With PBEsol+DMFT at 600 K with a fixed double counting, we obtain for Fe4AlGe (P3m1, No. 156) (double counting: fixed, bands: pbesol, kelvin: 600) a magnetic-ion PDOS normalized to the total DOS at the poorer DMFT gap edge (0 when the gap is absent or determined by a wide band) of 0.00 % and a mean persistent Fe moment (DMFT) of 1.24 μ_B.

Calculations on Mn2FeB2 (P4/mbm, No. 127) with r²SCAN+DMFT at 600 K with a fixed double counting yield a magnetic-ion PDOS normalized to the total DOS at the poorer DMFT gap edge (0 when the gap is absent or determined by a wide band) of 0.00 %.

Calculations on HfMnB4 (P6/mmm, No. 191) with r²SCAN+DMFT at 600 K with a fixed double counting yield a magnetic-ion PDOS normalized to the total DOS at the poorer DMFT gap edge (0 when the gap is absent or determined by a wide band) of 0.00 %.

With r²SCAN+DMFT at 600 K, we obtain for GeV2O6 (P42/mnm) (double counting: following, bands: r2scan, kelvin: 600) a magnetic-ion PDOS normalized to the total DOS at the poorer DMFT gap edge (0 when the gap is absent or determined by a wide band) of 87 %.

Calculations on alpha-copper(II) orthoarsenate (P2_1/c, No. 14) with r²SCAN+DMFT at 600 K yield a magnetic-ion PDOS normalized to the total DOS at the poorer DMFT gap edge (0 when the gap is absent or determined by a wide band) of 56 %.

With PBEsol+DMFT at 600 K with a fixed double counting and no 4f levels on trivalent Ce, we obtain for BaCeAu4Ge4 (P4mm, No. 99) a magnetic-ion PDOS normalized to the total DOS at the poorer DMFT gap edge (0 when the gap is absent or determined by a wide band) of 0.00 %.

Calculations on TiMnFe4 (F-43m, No. 216) (double counting: fixed, bands: r2scan, kelvin: 600) with r²SCAN+DMFT at 600 K with a fixed double counting yield a magnetic-ion PDOS normalized to the total DOS at the poorer DMFT gap edge (0 when the gap is absent or determined by a wide band) of 0.00 % and a mean persistent Mn moment (DMFT) of 3.41 μ_B.

Calculations on Mn2SiN (P6_3/mmc, No. 194) (double counting: fixed, bands: pbesol, kelvin: 600) with PBEsol+DMFT at 600 K with a fixed double counting yield a magnetic-ion PDOS normalized to the total DOS at the poorer DMFT gap edge (0 when the gap is absent or determined by a wide band) of 0.00 % and a mean persistent Mn moment (DMFT) of 2.42 μ_B.

With PBEsol+DMFT at 600 K with a fixed double counting, we obtain for Mn2C (Pnnm) a magnetic-ion PDOS normalized to the total DOS at the poorer DMFT gap edge (0 when the gap is absent or determined by a wide band) of 0.00 %.

With r²SCAN+DMFT at 600 K with a fixed double counting, we obtain for kagome iron monostannide a magnetic-ion PDOS normalized to the total DOS at the poorer DMFT gap edge (0 when the gap is absent or determined by a wide band) of 0.00 %.

Calculations on La20Mn8AgC12Sb7 (Fm-3m, No. 225) (double counting: fixed, bands: pbesol, kelvin: 600) with PBEsol+DMFT at 600 K with a fixed double counting yield a magnetic-ion PDOS normalized to the total DOS at the poorer DMFT gap edge (0 when the gap is absent or determined by a wide band) of 0.00 %.

With r²SCAN+DMFT at 600 K with a fixed double counting, we obtain for Nb3Mn3ZnSi2 (Pnma, No. 62) a magnetic-ion PDOS normalized to the total DOS at the poorer DMFT gap edge (0 when the gap is absent or determined by a wide band) of 0.00 %.